Simulation summary

| Compound | Symmetry | System | Theory | Remark | Result |
|---|---|---|---|---|---|
| tetragonal InGaSb2(100) [zincblende (110)] with a monoclinic SrBiO3(10-1) overlayer | - | - | r2SCAN+rVV10 | - | work of separation 1.59 J/m²; shortest distance across 1.79 Å; interface dipole 0.50 eV |
| amorphous Si95Mg5 oxynitride with 16% N | - | - | r2SCAN+rVV10 | a learned potential made the glass; the cells have voids | electronic dielectric constant 2.44; static dielectric constant 4.73 |
| CuSb2Tb | P4/nmm | - | r2SCAN | - | states at the Fermi level per eV per atom of its element (Tb 5d) 0.25; states at the Fermi level per eV per atom of its element (Cu 3d) 0.096; states at the Fermi level per eV per atom of its element (Sb 5s) 0.029; states at the Fermi level per eV per atom of its element (Sb 5p) 0.36 |
| Al3C3Cr | P6_3/mmc | compare: mixture | LDA against the same mixture relaxed again | - | energy in LDA above the mixture of its competing phases 90 meV per atom |
| Cu2In3PdY3 | P-62m | - | PBEsol | - | density of states within about 0.4 eV of the Fermi level 0.592 states/eV per atom; shear modulus (Hill average) 43.21 GPa; Young's modulus (Hill average) 111.9 GPa; elastic constant C11 147.4 GPa; elastic constant C12 52.48 GPa; elastic constant C13 77.96 GPa |
| Br3ClGeRb2 | Immm | - | HSE06 | - | computed smallest direct gap 1.821 eV |
| Rh3W | Pmmn | - | SevenNet-l3i5 (machine-learned potential) | - | formation energy -0.27 eV per atom |
| CsMnAs | P4/nmm | - | r2SCAN+rVV10 | - | shear modulus 19.4 GPa; Young's modulus 46.1 GPa; Poisson ratio 0.19; density 5.16 g/cm³; hydrostatic bulk modulus 23.4 GPa; universal anisotropy index 1.2 |
| Cu5P | C2/m | - | r2SCAN | - | states at the Fermi level per eV per atom of its element (Cu 3d) 0.10; states at the Fermi level per eV per atom of its element (P 3p) 0.38 |
| AlSe | R3m | - | PBEsol+D3(BJ) | - | formation energy -0.60 eV per atom |
| Pt2S3Se3Ti | Cm | -2.25% equibiaxial strain in (001) | PBEsol+DMFT | - | largest lasting moment of a d shell in the paramagnet 0.004 μB; largest instantaneous moment of a d shell 1.483 μB |
| Ga2SiTe | I-42d | - | HSE06 | - | computed band gap 1.45 eV |
| TiCoCu | Cmcm | - | r2SCAN | - | magnetic moment 0.00 μB per atom |
| Sr2CrSbO6 | C2/m | - | r2SCAN+U | - | highest mode slope 7.1 cm-1/GPa; highest mode Gruneisen parameter 1.52; least Gruneisen parameter of modes from 50 cm-1 0.5; bulk modulus 171 GPa |
| BaY2Zn3 | P4/mmm | - | r2SCAN | - | nearest neighbours (Y–Zn) 3.02 Å; nearest neighbours (Ba–Zn) 3.54 Å |
| Se7Sn2 | P-31m | NM calculation | r2SCAN+rVV10 | - | formation energy -0.23 eV per atom |
| Zr2CoCuGe2 | P3m1 | - | r2SCAN | - | states at the Fermi level per eV per atom of its element (Zr 4d) 0.14; states at the Fermi level per eV per atom of its element (Co 3d) 0.25; states at the Fermi level per eV per atom of its element (Cu 3d) 0.015; states at the Fermi level per eV per atom of its element (Ge 4s) 0.002; states at the Fermi level per eV per atom of its element (Ge 4p) 0.033 |
| K3O8OsSr3 | R-3m | - | r2SCAN | - | site moments (Os) 0.44 μB |
| RbSeH | P21/m | - | HSE06 | - | computed band gap 3.69 eV |
| Ge3IrSc3 | Pnma | - | r2SCAN | - | states at the Fermi level per eV per atom of its element (Sc 3d) 0.66; states at the Fermi level per eV per atom of its element (Ir 5d) 0.44; states at the Fermi level per eV per atom of its element (Ge 4s) 0.012; states at the Fermi level per eV per atom of its element (Ge 4p) 0.15 |
| HgLiNaS4Si | I-4 | - | r2SCAN+rVV10 | - | shear modulus 13 GPa; Young's modulus 36 GPa |
| ErGe2Ir | Immm | - | r2SCAN | - | plasma frequency 3.36 eV; rms Fermi velocity 5.39 ×10⁵ m/s; resistivity times mean free path 25.3 ×10⁻¹⁶ Ω m²; lowest plasma frequency 2.42 eV; highest plasma frequency 4.64 eV; resistivity times mean free path along best axis 13.4 ×10⁻¹⁶ Ω m² |
| cubic TbHg(110) contact on monoclinic Cu2GeS3(010) | - | - | r2SCAN+rVV10 with HSE06 band edges | this method failed a lab check: a barrier's change between two metals on one substrate; 4f levels left out | electron barrier 0.250 eV; hole barrier 0.980 eV |
| monoclinic Cu2SiSe3(010) with a hexagonal La(0001) overlayer | - | - | r2SCAN+rVV10 | this method failed a lab check: work of separation | work of separation 2.55 J/m² |
| GaInSSe | Pmn2_1 | -1% equibiaxial strain in (001) | PBEsol | doubtful: it relaxed to a cell whose proportions differ from the given one's by over 8% | electron effective mass 0.20 electron masses |
| PbSn2Te4Zn | P2/m | - | r2SCAN | - | density of states within about 0.2 eV of the Fermi level 0.159 states/eV per atom |
| C4H5CdClN2O3 | P2_1/c | - | r2SCAN+rVV10 | - | distance to the next valence band 0.00 eV |
| CaO6WZn2 | R3 | - | GAM | doubtful: it includes the strain energy of another functional's geometry | formation energy -1.73 eV per atom |
| CuInS4Ti | Imma | n-type carriers | r2SCAN+SOC | The undoped crystal's own electrons and holes change the coefficient by 10 μV/K or more up to 10¹⁹ per cm³ at 300 K, up to 10²⁰ at 600 K and up to 10²⁰ at 900 K, and the second set's often at heavier doping and lower temperature too. Those values, of which some even have their sign reversed, hang on the gap, and on giving electrons and holes the same relaxation time. r2SCAN can close a real gap. HSE06 gives these bands a gap of 0.58 eV | Seebeck coefficient at 300 K (doping 1e+18 per cm³) 14 μV/K; Seebeck coefficient at 300 K (doping 1e+19 per cm³) -75 μV/K; Seebeck coefficient at 300 K (doping 1e+20 per cm³) -98 μV/K; Seebeck coefficient at 300 K (doping 1e+21 per cm³) -32 μV/K |
| AgAl2Ir2NiTi2 | P-4m2 | - | r2SCAN | - | shear modulus 66.4 GPa; Young's modulus 179 GPa; Poisson ratio 0.35; density 10.1 g/cm³; hydrostatic bulk modulus 196 GPa; universal anisotropy index 2.2 |
| Ba3SrGa4Si4 | P-6m2 | -1.5% uniaxial strain along [0001] | PET-MAD-S 1.6 (machine-learned potential) | - | lowest optical phonon at the zone centre (negative if imaginary) -29.00 cm⁻¹ |
| AsBiSr | Cmcm | - | SG4 | doubtful: it includes the strain energy of another functional's geometry | formation energy -0.67 eV per atom |